First-principles data

[PBEsol] InSb-I: unit cell volume (8 atoms) = 277.5 Å³, volume per atom = 34.69 Å³
[r²SCAN] ZnWN₂ in P6₃/mmc, hexagonal: volume of the conventional unit cell (8 atoms) = 78.64 Å³, volume per atom = 9.830 Å³
[GFN1-xTB (tight binding)] W₂MoSnS₈ in P-6m2, hexagonal (remark: doubtful: it relaxed to a cell whose proportions differ from the given one's by over 8%): unit-cell volume = 205.0 Å³, number of formula units Z = 1
[mBEEF] Li₂TlICl₂ in I-42m, tetragonal: volume of the unit cell = 661.8 Å³, number of atoms in the cell = 24, volume per atom = 27.57 Å³
[r²SCAN] Hf₅Pd₃ in P4/mmm, tetragonal: cell volume V (Z = 1) = 152.7 Å³
[PBEsol] HgGa₄P₄Se in R3m, rhombohedral: conventional cell volume (hexagonal axes) = 644.2 Å³, number of formula units Z = 3
[r²SCAN+rVV10] Cu₂ZnSnTe₃Se in Cm, monoclinic: unit-cell volume (Z = 2) = 428.3 Å³
[r²SCAN+rVV10] Ag₂MoTe₄ in I-42m, tetragonal: unit cell volume = 431.7 Å³, number of formula units Z = 2
[r²SCAN] beta-Si₃N₄: unit cell volume (Z = 2) = 145.6 Å³
[PBEsol] NiFe in P-6m2, hexagonal: unit cell volume (Z = 1) = 21.53 Å³
[MS-B86bl] TiPtGa in P6₃/mmc, hexagonal: unit cell volume = 91.24 Å³, number of formula units Z = 2
[HSE06] ZnGaAlSeTe₃ in P1, triclinic: unit-cell volume (7 atoms) = 205.8 Å³, volume per atom = 29.40 Å³